Calculated properties

EAM (force field) predicts that Fe<sub>2</sub>PtPdNi<sub>2</sub> in P4/mmm (remark: doubtful: it relaxed to a cell whose proportions differ from the given one's by over 8%) has a cell volume of 73.16 Å³, a number of formula units Z of 1 and a volume per atom of 12.19 Å³. DFT-PBE predicts that V<sub>2</sub>GaSn<sub>2</sub> in Cmce has a cell volume (40 atoms) of 717.6 Å³ and a volume per atom of 17.94 Å³. GFN1-xTB (tight binding) predicts that NbCoNi<sub>2</sub>Si<sub>5</sub> in Imm2 has a cell volume of 270.6 Å³ and a number of formula units Z of 2. r2SCAN+U predicts that Pu<sub>2</sub>Si<sub>2</sub>O<sub>7</sub> in C2/m has a cell volume of 310.9 Å³ and a number of formula units Z of 2. PET-OMAD-S (machine-learned potential) predicts that gray As has a cell volume (hexagonal axes, 6 atoms) of 124.3 Å³ and a volume per atom of 20.72 Å³. DFT-r2SCAN gives LuRu2 in Fd-3m a cell volume of 409.0 Å³, a number of atoms in the cell of 24 and a volume per atom of 17.04 Å³. DFT-r2SCAN predicts that Mn<sub>2</sub>NiPtSb<sub>2</sub> in Amm2 has a cell volume (12 atoms) of 207.2 Å³. DFT-r2SCAN gives AgAl<sub>5</sub>Se<sub>8</sub> in P-42m a cell volume of 349.6 Å³ and a number of atoms in the cell of 14. r2SCAN+rVV10 gives Hf<sub>3</sub>ZnN in Cmcm a cell volume (20 atoms) of 322.8 Å³. DFT-r2SCAN predicts that Sc<sub>8</sub>Ge<sub>3</sub>PSe<sub>4</sub> in R-3m has a cell volume (hexagonal axes) of 986.9 Å³ and a number of atoms in the cell of 48. MACE-MPA-0 (machine-learned potential) gives BaBi<sub>2</sub>Al<sub>2</sub>O<sub>7</sub> in R32 a cell volume (hexagonal axes) of 674.3 Å³, a number of atoms in the cell of 36 and a volume per atom of 18.73 Å³. DFT-r2SCAN gives MnCu<sub>5</sub> in C2/m a cell volume (12 atoms) of 143.8 Å³ and a volume per atom of 11.98 Å³. DFT-HSE06 gives Li<sub>3</sub>Ga in Fm-3m a cell volume (Z = 4) of 256.7 Å³. DFT-HSE06 predicts that TaCoSi in F-43m has a cell volume of 173.0 Å³ and a number of formula units Z of 4. DFT-r2SCAN predicts that RhPt in R-3m has a cell volume (hexagonal axes) of 87.06 Å³ and a number of atoms in the cell of 6. DFT-r2SCAN predicts that Ta<sub>3</sub>IrAl<sub>2</sub> in P6/mmm has a cell volume of 197.0 Å³, a number of atoms in the cell of 12 and a volume per atom of 16.42 Å³.